Computed values

## orthorhombic HfY3N4 (Cmmm, #65)
r²SCAN results
unit cell volume (Z = 2): 219.0 Å³

## triclinic C10Br22 (P-1, #2)
HSE06+D3(BJ) results
unit cell volume: 784.4 Å³
number of atoms in the cell: 32

## orthorhombic Ag3Cu3Ti4 (Amm2, #38)
HISS results
remark: not the ground state; doubtful
unit cell volume (Z = 2): 324.0 Å³
volume per atom: 16.20 Å³

## Cd4Cu2S5O (C2/m)
MACE-MPA-0 (machine-learned potential) results
unit cell volume (Z = 2): 443.2 Å³
volume per atom: 18.47 Å³

## monoclinic ScGe2SbSe5 (Cm, #8)
GGA-PBEsol results
unit cell volume (Z = 2): 434.6 Å³

## monoclinic MoNbAlO7 (P2_1/m, #11)
r²SCAN+rVV10 results
unit cell volume: 236.8 Å³
number of atoms in the cell: 20

## cubic Laves phase Al2Lu (Fd-3m, #227)
RPBE results
unit cell volume (24 atoms): 476.9 Å³

## PtAg8 (I4/mmm)
PET-OMAD-S (machine-learned potential) results
unit cell volume (Z = 2): 294.6 Å³
volume per atom: 16.37 Å³

## trigonal sodium hexachloropalladate(IV) (Na2PdCl6) (P-31m, #162)
vdW-DF-cx results
unit cell volume: 239.3 Å³
number of atoms in the cell: 9

## tetragonal ZrHfSr2O6 (P4/mmm, #123)
GGA-PBEsol results
unit cell volume: 139.3 Å³
number of formula units Z: 1

## tetragonal NbGaSr2O6 (I4/m, #87)
r²SCAN results
unit cell volume (20 atoms): 245.2 Å³

## monoclinic GaIn2AlTe2SeS (Cm, #8)
r²SCAN+D3(BJ) results
unit cell volume: 486.3 Å³
number of formula units Z: 2

## tetragonal BeMgGe2As4 (I-4, #82)
PET-OMAD-S (machine-learned potential) results
unit cell volume (Z = 2): 353.1 Å³

## AuTeI (P21/c)
rev-vdW-DF2 results
unit cell volume: 393.2 Å³
number of atoms in the cell: 12

## hexagonal Ga2CuInO4 (P-6m2, #187)
GGA-PBEsol results
unit cell volume (8 atoms): 95.50 Å³
volume per atom: 11.94 Å³

## trigonal ZnCuLaSb2 (P3m1, #156)
HSE results
unit cell volume (5 atoms): 128.5 Å³
volume per atom: 25.69 Å³

## monoclinic Sn3Pd2Cu6 (C2/m, #12)
r²SCAN results
unit cell volume: 326.4 Å³
number of formula units Z: 2
volume per atom: 14.83 Å³

## hexagonal calcium zinc oxysulfide (CaZnOS) (P6_3mc, #186)
LDA results
unit cell volume (8 atoms): 131.2 Å³

## tetragonal Ni2RuV (P4/mmm, #123)
SOGGA results
unit cell volume (4 atoms): 46.06 Å³
volume per atom: 11.51 Å³

## orthorhombic lithium tantalate (LiTaO3) (Cmcm, #63)
SevenNet-l3i5 (machine-learned potential) results
unit cell volume (20 atoms): 293.1 Å³

## hexagonal ScInO3 (P6_3/mmc, #194)
GGA-PBEsol results
unit cell volume: 127.8 Å³
number of atoms in the cell: 10

## cubic In4Rh3La (Im-3m, #229)
GGA-PBEsol results
unit cell volume (Z = 2): 311.5 Å³

## Na3CrI6 (P-31c)
GGA-PBEsol results
unit cell volume: 708.6 Å³
number of formula units Z: 2

## Ba2Ag6SnPb (Amm2)
HSE results
unit cell volume (20 atoms): 540.5 Å³
volume per atom: 27.03 Å³

## cubic perovskite strontium cobaltite (Pm-3m, #221)
GGA-PBE results
unit cell volume (Z = 1): 56.26 Å³

## orthorhombic Lu2Ca5O8 (Immm, #71)
r²SCAN results
unit cell volume (30 atoms): 429.9 Å³

## anti-CdI2-type Ti2O (P-3m1)
GGA-PBE results
unit cell volume: 37.03 Å³
number of formula units Z: 1

## rhombohedral IrCoO3 (R3c, #161)
r²SCAN+U results
unit cell volume (hexagonal axes, Z = 6): 315.3 Å³
volume per atom: 10.51 Å³

## orthorhombic Cd3Cs2Te4 (Ibam, #72)
r²SCAN results
unit cell volume: 1420 Å³
number of atoms in the cell: 36

## tetragonal VNbLaSi2C (P4/mmm, #123)
GGA-PBEsol results
unit cell volume (24 atoms): 389.7 Å³

## tetragonal Y2AsBi (P4/mmm, #123)
LDA results
unit cell volume (4 atoms): 105.2 Å³
volume per atom: 26.30 Å³

## tetragonal Os2PdO6 (P4_2/mnm, #136)
GGA-PBEsol results
unit cell volume (18 atoms): 193.9 Å³